Calculated properties

Sc5Ga3N8 (Cmmm) was studied in DFT (r2SCAN), where its mean electron effective mass equals 0.32 m_e. Pd4Au3In (I4/mmm) was studied in DFT (r2SCAN), where its field gradient Vzz (Pd) equals -3.42 ×10²¹ V/m², its field gradient's asymmetry (Pd) equals 0.20, its quadrupole coupling size (Pd) equals 54.6 MHz, its highest NQR line (Pd) equals 16.3 MHz, its field gradient Vzz (In) equals -3.47 ×10²¹ V/m² and its field gradient's asymmetry (In) equals 0.00. a Ti5Al2C3(0001)/hexagonal BN(0001) stack was studied in r2SCAN+rVV10 (remark: this method failed a lab check: work of separation), where its work of separation equals 1.19 J/m². Au3PoO6 (C2/m) was studied in DFT (r2SCAN), where its calculated least direct gap equals 0.32 eV and its calculated band gap with spin-orbit coupling equals 0.06 eV. Ag2ZnSnSeTe3 (Cm) was studied in DFT (PBEsol), where its mean distance from the Se site to its 4 nearest neighbours equals 2.572 Å. Within r2SCAN+rVV10, a NiTe2(0001)/Hf5Si3(0001) stack is found to have a work of separation of 2.48 J/m², a shortest distance across of 2.82 Å and a contact potential of 1.58 eV. ThCr2Si2-type BaRh2As2 was studied in DFT (r2SCAN), where its mean Bader charge (Ba) equals 1.29 e, its mean Bader charge (Rh) equals -0.25 e and its mean Bader charge (As) equals -0.40 e. Free carriers (electrons) in KGaH4 (Pnma) was studied in r2SCAN + SOC, where its Seebeck coefficient at 300 K (doping 1e+18 per cm³) equals -640 μV/K, its Seebeck coefficient at 300 K (doping 1e+19 per cm³) equals -443 μV/K, its Seebeck coefficient at 300 K (doping 1e+20 per cm³) equals -253 μV/K and its Seebeck coefficient at 300 K (doping 1e+21 per cm³) equals -91 μV/K. monolayer WS2 stacked on monolayer SnSb2Te4 was studied in HSE06 with r2SCAN's spin-orbit shift, where its calculated lower sheet's gap equals 0.585 eV and its calculated upper sheet's gap equals 2.04 eV. Within r2SCAN shifted to the HSE06 gap + SOC, Fr3Bi2Cl9 (P-3m1) is found to have an onset of direct absorption at 1 per μm of 2.90 eV, a calculated onset above band gap of 0.13 eV, an onset of direct absorption at 10 per μm of 3.12 eV, a direct absorption at 589 nm of 0.00 per μm and an efficiency of an ideal solar cell 0.5 μm thick by direct absorption of 5.4 %. Be2C (Fm-3m) was studied in DFT (r2SCAN), where its formation energy equals -0.33 eV/atom. As measured, it has a formation enthalpy of -27.96 kcal/mol, or -0.4042 eV/atom (298.15 K). The point defect H_i in B2SeS (Cm) was studied in r2SCAN+rVV10, against HSE06's band edges, where its defect's deepest level, from the nearer band edge equals 1.29 eV, its defect's donor level, below the conduction-band bottom equals 1.29 eV, its defect's acceptor level, above the valence-band top equals 1.72 eV and its formation energy of interstitial H⁺ at the valence-band top equals 1.13 eV. a Ti2O(01-11)/GdInO3(11-20) stack was studied in r2SCAN+rVV10, where its shortest distance across equals 1.91 Å and its interface dipole equals 0.21 eV. Co2NiSi2 (R3m) was studied in DFT (PBEsol), where its bulk modulus equals 223 GPa. Sn2Te3 (Pnma) was studied in r2SCAN+rVV10, where its mean Bader basin volume (Sn) equals 27.6 Å³ and its mean Bader basin volume (Te) equals 38.0 Å³. ZrNi8Zn3 (P3m1) was studied in DFT (r2SCAN), where its plasma frequency equals 3.04 eV, its rms Fermi velocity equals 2.26 ×10⁵ m/s, its resistivity times mean free path equals 14.2 ×10⁻¹⁶ Ω m², its lowest plasma frequency equals 2.63 eV, its highest plasma frequency equals 3.23 eV and its resistivity times mean free path along best axis equals 13.3 ×10⁻¹⁶ Ω m².